{"formula": "TaZrHf2N4", "sg": "P3m1", "xc": "HSE12", "calculated bandgap [eV]": 0.0}
{"formula": "Al2CaO4", "sg": "P21/m", "case": "Mg-on-Al substitution, site 2e at 0.35 0.25 0.87", "xc": "r2SCAN with HSE06 band edges", "remark": "further charges may be stable", "acceptor ionization energy (0/−) [eV]": 1.50, "E_c − ε(0/−) [eV]": 5.38}